DFT results

Task: estimate the r²SCAN result for the (10-10) surface of SrNi3Ge2 [P63/mmc] (ending in NiGe over NiGe).
Answer: work function 4.44 eV